DFT results

Compound  Space group  Method  Result
Sr<sub>3</sub>Zn<sub>3</sub>In<sub>2</sub>  Cmcm  DFT-r2SCAN  reflectance (450 nm) 50 %; reflectance (550 nm) 59 %; reflectance (633 nm) 59 %; reflectance (650 nm) 59 %
Ti<sub>4</sub>TaIr(10-1) slab  C2/m  DFT-r2SCAN  work function 3.5 eV